compound; symmetry; theory; result
orthorhombic Au₂PdSr₃; #65; r2SCAN; density of states at the Fermi level with spin-orbit coupling 0.52 per eV per atom
monoclinic TlK₂SeS; #11; r2SCAN+rVV10; density of states at the Fermi level with spin-orbit coupling 0.10 per eV per atom
orthorhombic Bi₂Pd₈Se; #71; r2SCAN; density of states at the Fermi level with spin-orbit coupling 0.54 per eV per atom
HfFeB2; Pnma; r2SCAN; "density of states at the Fermi level with spin-orbit coupling 0.29 per eV per atom; atomization energy per atom with SOC 6.40 eV/atom"
cubic ZnPtCoHf; #216; r2SCAN; "density of states at the Fermi level with spin-orbit coupling 0.28 per eV per atom; atomization energy per atom with SOC 4.97 eV/atom"
tetragonal Al₂Pt₂Pd; #127; r2SCAN; density of states at the Fermi level with spin-orbit coupling 0.31 per eV per atom
hexagonal Sn₃Pd₂IrLa₃; #189; r2SCAN; density of states at the Fermi level with spin-orbit coupling 0.35 per eV per atom
orthorhombic U₂La₂Se₉; #51; r2SCAN+rVV10; density of states at the Fermi level with spin-orbit coupling 0.26 per eV per atom